Simulation summary

compound	symmetry	theory	unit cell volume [Å³]	number of formula units Z	volume per atom [Å³]
PuTiBr₆	#12	r2SCAN+U+rVV10	500.8	2	31.30